First-principles data

| compound | symmetry | functional | remark | result |
|---|---|---|---|---|
| Mn5Co | #65 | DFT (PBEsol) | doubtful | total spin moment 0.08 μB/formula unit |
| Sm2Fe15Al2N3 | #166 | r2SCAN meta-GGA | 4f moments left out | net magnetic moment 37.50 μB per formula unit |
| Y3C | #71 | r²SCAN+rVV10 | - | magnetic moment 0.00 μB per formula unit |
| LiMg3GaO5 | #12 | HSE06 hybrid DFT | - | total magnetic moment 0.00 μB/formula unit |